La$_{4}$NS$_{3}$Cl$_{3}$ (space group P6$_{3}$mc) by r2SCAN (remark: signs depend on the cell's orientation) → SHG coefficient d$_{33}$ 8.51 pm/V, SHG coefficient d$_{31}$ -1.83 pm/V
Rb$_{2}$Se$_{3}$ (space group Cmc2$_{1}$) by r2SCAN (remark: signs depend on the cell's orientation) → SHG coefficient d$_{31}$ -196 pm/V, SHG coefficient d$_{33}$ -195 pm/V, SHG coefficient d$_{32}$ -6.20 pm/V
Zn(N3)2 (space group C2) by r2SCAN (remark: signs depend on the cell's orientation) → SHG coefficient d$_{22}$ 1.45 pm/V, SHG coefficient d$_{16}$ -1.15 pm/V, SHG coefficient d$_{23}$ 0.11 pm/V, SHG coefficient d$_{14}$ -0.03 pm/V
BaSrSeS (space group R3m) by r2SCAN (remark: signs depend on the cell's orientation) → SHG coefficient d$_{33}$ 0.99 pm/V, SHG coefficient d$_{22}$ 0.40 pm/V, SHG coefficient d$_{31}$ -0.21 pm/V